Simulation summary

Crystal	Space group	Case	Functional	Remark	Result
Hg7S6Te	R-3m	-	MS-PBEl	-	electronic DOS in a window of about ±0.4 eV centered on the Fermi energy 0.389 states/eV per atom
Hf2TaAlC3	R3m	neutral aluminum vacancy defect, 28-atom host supercell	hybrid DFT (HSE06)	-	electronic DOS in a window of about ±0.4 eV centered on the Fermi energy 0.252 states/eV per atom
Ta2RhC	R-3m	molybdenum dopant on a tantalum site, 1 out of 14	DFT (PBEsol)	-	electronic DOS in a window of about ±0.4 eV centered on the Fermi energy 0.557 states/eV per atom
AgAuIn4	Amm2	-	DFT (PBEsol)	-	electronic DOS in a window of about ±0.4 eV centered on the Fermi energy 0.332 states/eV per atom
ScFe2Pt9	P4/mmm	-	DFT (PBEsol)	not the ground state	electronic DOS in a window of about ±0.4 eV centered on the Fermi energy 0.941 states/eV per atom; near-E_F spin polarization -23.07 %; modulus of rigidity (Hill average) 100.4 GPa; Hill-averaged Young's modulus 265.3 GPa; stiffness matrix element C11 341.9 GPa; stiffness matrix element C12 200.0 GPa
HfNi2B2	Fmmm	-	DFT (PBEsol)	-	electronic DOS in a window of about ±0.4 eV centered on the Fermi energy 0.534 states/eV per atom
Pd3Au13	Amm2	-	HISS	-	electronic DOS in a window of about ±0.4 eV centered on the Fermi energy 0.205 states/eV per atom
niobium diselenide	P6_3/mmc	indium dopant on a niobium site (site 2 of 2), 1 out of 12	rVV10	-	electronic DOS in a window of about ±0.4 eV centered on the Fermi energy 0.630 states/eV per atom
NiAs-type SnCu	P6_3/mmc	-	WC	-	electronic DOS in a window of about ±0.4 eV centered on the Fermi energy 0.321 states/eV per atom
Mg5ZrPd3Zn3	Imm2	-	vdW-DF-cx	-	electronic DOS in a window of about ±0.4 eV centered on the Fermi energy 0.434 states/eV per atom
tricopper silicide	C2/m	neutral silicon vacancy defect, 32-atom host supercell	r2SCAN+rVV10	-	electronic DOS in a window of about ±0.4 eV centered on the Fermi energy 0.279 states/eV per atom
WSnS2Se2	-	Te substituting for Se (2-fold site) in a sheet, 8.33% Te	DFT (PBEsol)	-	electronic DOS in a window of about ±0.4 eV centered on the Fermi energy 0.340 states/eV per atom
LaAuAs	P6_3/mmc	platinum dopant on a gold site, 1 out of 8	TM	-	electronic DOS in a window of about ±0.4 eV centered on the Fermi energy 0.642 states/eV per atom
Mg2OsGa3	R-3m	-	r2SCAN+rVV10	-	electronic DOS in a window of about ±0.4 eV centered on the Fermi energy 0.366 states/eV per atom
Ba4Ga6Al8SiGe	I-42m	-	SG4	doubtful	electronic DOS in a window of about ±0.4 eV centered on the Fermi energy 0.238 states/eV per atom
Zr3Ti6CN2	C2/m	(001) plane strained biaxially by +0.8%	DFT (r2SCAN)	-	electronic DOS in a window of about ±0.4 eV centered on the Fermi energy 0.658 states/eV per atom; strain energy 1.814 meV/atom; mean in-plane stress (negative in compression) 2.269 GPa
HfPdCu	P4/nmm	nickel dopant on a palladium site, 1 out of 8	r2SCAN+rVV10	-	electronic DOS in a window of about ±0.4 eV centered on the Fermi energy 0.313 states/eV per atom
Ca2ZrSnPN3	Pm	-	GAM	-	electronic DOS in a window of about ±0.4 eV centered on the Fermi energy 0.051 states/eV per atom; alloy formation enthalpy from the P2/m parent compounds Ca2ZrSnN4 and Ca2ZrSnP4 103.9 meV/atom
WMo2TiSe8	P3m1	-	rVV10	-	electronic DOS in a window of about ±0.4 eV centered on the Fermi energy 0.198 states/eV per atom
WC-type molybdenum mononitride	-	lanthanum dopant on a molybdenum site, with 5.56% lanthanum	hybrid DFT (HSE06)	doubtful: the cell isn't fully relaxed	electronic DOS in a window of about ±0.4 eV centered on the Fermi energy 0.338 states/eV per atom
Ti2MnFePt4	Cmmm	-	HISS	-	electronic DOS in a window of about ±0.4 eV centered on the Fermi energy 0.261 states/eV per atom; near-E_F spin polarization -9.09 %; largest local spin magnetic moment μ_spin 4.425 μ_B; alloy formation enthalpy from the I4/mmm parent compounds TiFePt2 and TiMnPt2 4.346 meV/atom
Nb8RuAl3C4	Imm2	-	DFT (r2SCAN)	-	electronic DOS in a window of about ±0.4 eV centered on the Fermi energy 0.389 states/eV per atom
Nb2Mn3Ge	P6_3/mmc	bismuth dopant on a germanium site, with 16.7% bismuth	EV93	-	electronic DOS in a window of about ±0.4 eV centered on the Fermi energy 0.950 states/eV per atom; near-E_F spin polarization 45.05 %; total spin moment per cell 19.1 μ_B; largest local spin magnetic moment μ_spin 1.392 μ_B
Ba3CaRu2S9	P-3m1	-	hybrid DFT (HSE06)	-	electronic DOS in a window of about ±0.4 eV centered on the Fermi energy 0.494 states/eV per atom